Simulation summary

r²SCAN+rVV10 run on Pd2BaS3(101) surface in P21/m, no. 11 finished: E_surf = 0.8 J m⁻²
r²SCAN+rVV10 run on LiSrP in P63/mmc, (10-11) surface finished: E_surf = 0.9 J m⁻²
DFT (r2SCAN) run on Ga3Pt5(110) surface in Cmmm, no. 65, differently terminated finished: E_surf = 1.3 J m⁻²
optB86b-vdW run on CoTiSi4(11-20) surface in R-3m, no. 166, 3.6 Å thin film (remark: doubtful: it includes the strain energy of another functional's geometry) finished: E_surf = 1.8 J m⁻²